Calculated properties

Ag2 Au1 Cu2 Zn2 [No. 12]
functional: r²SCAN
cell volume V (14 atoms): 205.4 Å³

In1 O3 Sc1 [No. 161]
functional: r²SCAN
cell volume V (hexagonal axes): 366.8 Å³
number of atoms in the cell: 30
volume per atom: 12.23 Å³